r2SCAN+rVV10 run on Eu2RuH6 (No. 225) finished: unit cell volume = 409.0 Å³, number of atoms in the cell = 36
B3LYP run on hexagonal lanthanum(III) bromide (No. 176) finished: unit cell volume (8 atoms) = 271.0 Å³, volume per atom = 33.87 Å³
HSE06 run on Cs2SnF2Br4 (C2/m) finished: unit cell volume (18 atoms) = 637.8 Å³, volume per atom = 35.43 Å³
r2SCAN run on TmCu4Be (No. 160) finished: unit cell volume (hexagonal axes) = 236.9 Å³, number of formula units Z = 3, volume per atom = 13.16 Å³
r2SCAN run on Os2Al2Si (No. 107) finished: unit cell volume (Z = 2) = 133.1 Å³
LDA run on TiV2C2 (Immm) finished: unit cell volume = 106.6 Å³, number of formula units Z = 2, volume per atom = 10.66 Å³
PET-OMAD-S+D3(BJ) (machine-learned potential) run on BN (F-43m) finished: unit cell volume = 46.32 Å³, number of formula units Z = 4
r2SCAN run on LaRh2Pd4 (No. 139) finished: unit cell volume (Z = 2) = 238.6 Å³